Calculated properties

| Crystal | Symmetry | Theory | Result |
|---|---|---|---|
| MoGaAl4 | Cmc21 | r2SCAN | imaginary part of the dielectric constant due to interband transitions at 0.5 eV 48; imaginary part of the dielectric constant due to interband transitions at 0.75 eV 35; imaginary part of the dielectric constant due to interband transitions at 1 eV 30; imaginary part of the dielectric constant due to interband transitions at 1.25 eV 30; imaginary part of the dielectric constant due to interband transitions at 1.5 eV 34; imaginary part of the dielectric constant due to interband transitions at 2 eV 26 |
| Mg3ZnGa | P1 | r2SCAN | imaginary part of the dielectric constant due to interband transitions at 0.5 eV 161; imaginary part of the dielectric constant due to interband transitions at 0.75 eV 107; imaginary part of the dielectric constant due to interband transitions at 1 eV 78; imaginary part of the dielectric constant due to interband transitions at 1.25 eV 60; imaginary part of the dielectric constant due to interband transitions at 1.5 eV 48; imaginary part of the dielectric constant due to interband transitions at 2 eV 23 |
| AuCu3-type Sn$_3$Th | - | r2SCAN | imaginary part of the dielectric constant due to interband transitions at 0.5 eV 74; imaginary part of the dielectric constant due to interband transitions at 0.75 eV 31; imaginary part of the dielectric constant due to interband transitions at 1 eV 21; imaginary part of the dielectric constant due to interband transitions at 1.25 eV 17; imaginary part of the dielectric constant due to interband transitions at 1.5 eV 17; imaginary part of the dielectric constant due to interband transitions at 2 eV 27 |
| Al$_3$AuLa | I4mm, No. 107 | r2SCAN | imaginary part of the dielectric constant due to interband transitions at 3 eV 16; imaginary part of the dielectric constant due to interband transitions at 5 eV 7.9 |
| CuPtNiTa | I-4m2, No. 119 | r2SCAN | imaginary part of the dielectric constant due to interband transitions at 3 eV 21; imaginary part of the dielectric constant due to interband transitions at 5 eV 9.2 |
| In5Sn4Bi | P4/mmm | r2SCAN | imaginary part of the dielectric constant due to interband transitions at 3 eV 7.8; imaginary part of the dielectric constant due to interband transitions at 5 eV 1.4 |
| Ca3Ag8Sn | R3m | r2SCAN | imaginary part of the dielectric constant due to interband transitions at 3 eV 6.1; imaginary part of the dielectric constant due to interband transitions at 5 eV 3.5 |
| IrRh$_3$La$_2$P$_4$ | P-4m2, No. 115 | r2SCAN | imaginary part of the dielectric constant due to interband transitions at 0.5 eV 49; imaginary part of the dielectric constant due to interband transitions at 0.75 eV 28; imaginary part of the dielectric constant due to interband transitions at 1 eV 21; imaginary part of the dielectric constant due to interband transitions at 1.25 eV 19; imaginary part of the dielectric constant due to interband transitions at 1.5 eV 23; imaginary part of the dielectric constant due to interband transitions at 2 eV 17 |